Simulation summary

We ran r2SCAN, with a whole hole on trigonal SnB2O3F2 in No. 157 (element: B, hole: whole) and found that its first inflection of the B K edge with a whole hole is 195.7 eV, its first peak of the B K edge with a whole hole is 198.6 eV, its cross-section at the first peak of the B K edge with a whole hole is 18.640 Mb and its tallest peak of the B K edge with a whole hole is 198.6 eV.